IrCoSi (P4/nmm) was studied in PBEsol+DMFT, where its electronic heat capacity coefficient γ equals 10.107 mJ/(mol K²).

NiRhZn2 (Fm-3m) was studied in r2SCAN meta-GGA, where its energy above hull equals 0.0 meV/atom, its cohesive energy equals 3.63 eV/atom, its states at Fermi level equals 0.37 per eV per atom, its unenhanced Sommerfeld coefficient equals 3.48 mJ/(mol K²) and its density equals 9.72 g/cm³.

Within r2SCAN meta-GGA, ZrSSe (Pnma) is found to have a lowest optical phonon at the zone centre (negative if imaginary) of 75.69 cm⁻¹, a mean linear thermal expansion coefficient at 300 K of 9.994 10⁻⁶/K, a mean Grüneisen parameter at 300 K of 1.320, a heat capacity at constant pressure at 300 K of 70.29 J/(mol K) and an entropy at 298.15 K of 93.78 J/(mol K).

Within r2SCAN meta-GGA, Zr5In3 (Cmmm) is found to have an energy above hull of 58 meV/atom, a cohesive energy of 4.77 eV/atom, a states at Fermi level of 0.76 per eV per atom, an unenhanced Sommerfeld coefficient of 14.32 mJ/(mol K²) and a density of 7.46 g/cm³.